NaCu2GeSe4 [I-42m, tetragonal] by r2SCAN+rVV10 -> cell volume V 363.5 Å³, number of formula units Z 2
NiV11O18 [P1, triclinic] by DFT (r2SCAN) -> unit cell volume (30 atoms) 297.6 Å³, volume per atom 9.920 Å³
MgGa2Se4 [R-3m, rhombohedral] by r2SCAN+rVV10 -> unit cell volume (hexagonal axes) 504.2 Å³, number of atoms in the cell 21
BaLa2O4 [Cmcm] by DFT (r2SCAN) -> cell volume V 513.7 Å³, number of atoms in the cell 28